| Compound | Symmetry | System | Theory | Result |
|---|---|---|---|---|
| CoFe3Si4 | P3_1 | double counting: fixed, bands: r2scan, kelvin: 600 | r2SCAN+DMFT at 600 K with a fixed double counting | resistivity's change with a tenth of the assumed scattering rate 39 %; paramagnet's electronic thermal conductivity at 600 K by DMFT 3.6 W/(m K) |
| Cr23C6-type Fe23B6 | - | - | r2SCAN+DMFT at 600 K with a fixed double counting | resistivity's change with a tenth of the assumed scattering rate 7 %; paramagnet's power factor at 600 K by DMFT 0.0 μW/(cm K²); paramagnet's electronic thermal conductivity at 600 K by DMFT 16.0 W/(m K) |
| InCu4Mn | P6_3mc | - | r2SCAN+DMFT at 600 K with a fixed double counting | resistivity's change with a tenth of the assumed scattering rate 5 %; paramagnet's power factor at 600 K by DMFT 11.0 μW/(cm K²); paramagnet's electronic thermal conductivity at 600 K by DMFT 13.7 W/(m K) |